DFT results

NaGa2Ge2 in I4/mmm by isotropic Eliashberg theory in PBEsol -> superconducting critical temperature Tc from the isotropic Eliashberg equations 2.8 K
TaAs2S2 in P3m1 by isotropic Eliashberg theory in PBEsol -> superconducting critical temperature Tc from the isotropic Eliashberg equations 4.0 K
La4Mg in I4/m by isotropic Eliashberg theory in PBEsol -> superconducting critical temperature Tc from the isotropic Eliashberg equations 7.2 K
LaRu2Ga2H in P4/mmm by isotropic Eliashberg theory in PBEsol -> superconducting critical temperature Tc from the isotropic Eliashberg equations 9.9 K
SrAu2Si2 in P4/nmm by isotropic Eliashberg theory in PBEsol -> superconducting critical temperature Tc from the isotropic Eliashberg equations 0.8 K
MoH2 in Fm-3m by isotropic Eliashberg theory in PBEsol -> superconducting critical temperature Tc from the isotropic Eliashberg equations 9.6 K
Li2RhAs in F-43m by isotropic Eliashberg theory in PBEsol -> superconducting critical temperature Tc from the isotropic Eliashberg equations 7.7 K
LiLa2Mg3 in P63/mmc by isotropic Eliashberg theory in PBEsol -> superconducting critical temperature Tc from the isotropic Eliashberg equations 4.5 K
ScZrTc4 in F-43m by isotropic Eliashberg theory in r2SCAN -> superconducting critical temperature Tc from the isotropic Eliashberg equations 19.9 K
antiperovskite La3InN in Pm-3m by isotropic Eliashberg theory in PBEsol -> superconducting critical temperature Tc from the isotropic Eliashberg equations 0.1 K
Rh3InPbS2 in R-3m by isotropic Eliashberg theory in PBEsol -> superconducting critical temperature Tc from the isotropic Eliashberg equations 0.0 K